We ran PBEsol on PdTe2 (Pa-3) and found that its unit cell volume is 284.4 Å³ and its number of atoms in the cell is 12.
We ran Stillinger-Weber (force field) on Hg4ZnTe5 (I-4m2) and found that its cell volume (20 atoms) is 650.9 Å³.
When CH5FO4PSc (P212121) is calculated with r2SCAN+rVV10, the cell volume V is 511.2 Å³ and the number of formula units Z is 4.
When BaCaZr₂O₆ (Imm2) is calculated with PBEsol, the cell volume is 276.6 Å³, the number of formula units Z is 2 and the volume per atom is 13.83 Å³.
When Hf₂P₃Se (P4mm) is calculated with r²SCAN, the conventional cell volume is 103.5 Å³ and the number of formula units Z is 1.
We ran r²SCAN on Al2Si (Pmma) and found that its unit cell volume is 1356 Å³ and its number of atoms in the cell is 78.
When LaSn₂ (Cmce) is calculated with MACE-MPA-0 (machine-learned potential), the cell volume is 713.5 Å³ and the number of formula units Z is 8.
We ran r2SCAN+rVV10 on K₂Ge₃O₇ (C2/c) and found that its unit cell volume is 599.5 Å³, its number of atoms in the cell is 48 and its volume per atom is 12.49 Å³.
When CsRb2PdCl5 (P4/mbm) is calculated with r2SCAN+rVV10, the volume of the conventional unit cell is 552.1 Å³ and the number of atoms in the cell is 18.
When PbCu₃Te₂Se₂ (Fmm2) is calculated with r²SCAN, the volume of the conventional unit cell (32 atoms) is 821.0 Å³.
When NbRhGe (F-43m) is calculated with r2SCAN+rVV10, the cell volume is 208.0 Å³, the number of formula units Z is 4 and the volume per atom is 17.33 Å³.
We ran PBEsol on AlGa₃SbAs₃ (R3m) and found that its cell volume V (hexagonal axes) is 580.5 Å³, its number of formula units Z is 3 and its volume per atom is 24.19 Å³.
When Ba₂HgO₂Cl₂ (C2/m) is calculated with PBEsol, the unit-cell volume is 336.1 Å³ and the number of formula units Z is 2.
We ran r2SCAN+U on Ni₂Mn₃F₁₀ (C2/m) and found that its unit-cell volume (Z = 2) is 370.8 Å³ and its volume per atom is 12.36 Å³.
When In₄Sb₃Se (Cmmm) is calculated with r²SCAN, the cell volume V (Z = 2) is 438.7 Å³ and the volume per atom is 27.42 Å³.
When Sb₂Te₃ (Fdd2) is calculated with PET-OMat-S (machine-learned potential) (remark: doubtful: it relaxed to a cell whose proportions differ from the given one's by over 8%), the unit-cell volume (Z = 8) is 1447 Å³.
We ran r2SCAN+U on SrFeSiO₄ (Pnma) and found that its unit-cell volume (28 atoms) is 379.4 Å³.
We ran PBEsol on Ti₄Ni₇Ge₆ (Im3̄m) and found that its unit cell volume is 443.4 Å³ and its number of formula units Z is 2.
We ran r²SCAN on Sc2CuN (P4/mmm) and found that its unit cell volume (Z = 4) is 226.4 Å³.
When CuHf₃N₄ (Pm3̄m) is calculated with LDA, the conventional cell volume (Z = 1) is 86.26 Å³.
We ran LDA on NiSnP2O8 (C2/m) and found that its volume of the conventional unit cell is 255.1 Å³, its number of atoms in the cell is 24 and its volume per atom is 10.63 Å³.
When ordered Mg₀.₅Zn₀.₅La (Fm3̄m) is calculated with WC, the cell volume V (16 atoms) is 436.2 Å³ and the volume per atom is 27.26 Å³.
When KBe2BO3F2 (R32) is calculated with PET-MAD-S 1.6 (machine-learned potential), the unit cell volume (hexagonal axes) is 314.1 Å³ and the number of formula units Z is 3.
When Cu (Fm-3m) is calculated with WC, the conventional cell volume (4 atoms) is 45.21 Å³.
When MnCo₄Pd (P2/m) is calculated with PET-OMat-S (machine-learned potential), the unit cell volume (6 atoms) is 73.57 Å³ and the volume per atom is 12.26 Å³.
When La₈Mg₂P₃S₆ (R3̄m) is calculated with PBEsol, the unit cell volume (hexagonal axes) is 1367 Å³ and the number of atoms in the cell is 57.
When RbAgHfF₆ (P312) is calculated with PBEsol, the cell volume (Z = 1) is 180.0 Å³.
We ran rev-vdW-DF2 on CsGaBr₃ (R3̄m) and found that its unit-cell volume (hexagonal axes) is 1151 Å³ and its number of atoms in the cell is 30.
When SrZnPd2Ga (I-4m2) is calculated with rVV10, the unit cell volume (10 atoms) is 210.6 Å³.
We ran r²SCAN on AlVO₄ (C2/m) and found that its unit cell volume is 254.7 Å³ and its number of formula units Z is 4.
When NbVB8 (C2/m) is calculated with CHGNet 0.3.0 (machine-learned potential), the unit cell volume (Z = 2) is 166.0 Å³.
We ran r2SCAN+D3(BJ)-ATM on BaIn₂Te₄ (P4/nbm) and found that its unit-cell volume (14 atoms) is 528.8 Å³.